HSE06 predicts that the (11-20) facet of NiTiO3 (R3c, rhombohedral) (O-terminated, with O and O beneath, from the bulk band edges) has a surface electron affinity of 3.3 eV.